Simulation summary

| Formula | Space group | System | Method | Theoretical E_g [eV] | measured |
|---|---|---|---|---|---|
| Th3Pt3Bi4 | I-43d, No. 220 | start: r²SCAN | GW (G0W0 from r2SCAN) | 1.0 | - |
| KSnF3 | R3c, No. 161 | - | DFT-HSE06 | 4.9 | - |
| AuBO3 | C2/m, No. 12 | - | DFT-r2SCAN | 0.6 | - |
| body-centered cubic K | - | pressure: 3 GPa | DFT-r2SCAN | 0.0 | K (bcc, Im-3m) at ambient pressure: band gap 0 eV (a metal, no gap) |
| Pt8Ge3Si5 | Cm, No. 8 | - | DFT-r2SCAN | 0.0 | - |
| layered LiCoO2 | R-3m, No. 166 | - | GLLB-SC | 2.5 | - |
| LiI | Fm-3m, No. 225 | under biaxial strain of +1.5% in the (001) plane | HSE06@PBE | 5.2 | unstrained LiI (rock salt, Fm-3m): band gap 6.1 eV (mostly low-temperature values) |
| SrHgO2 | R-3m | - | vdW-DF-C09 | 2.1 | - |